When orthorhombic ZnCo₅Mn₆ (Cmmm) is calculated with r2SCAN, the E_above_hull is 51 meV/atom, the atomisation energy per atom is 3.84 eV atom⁻¹, the DOS(EF) is 0.57 per eV per atom, the bare Sommerfeld coefficient is 16.2 mJ/(mol K²) and the density ρ is 7.82 g/cm^3.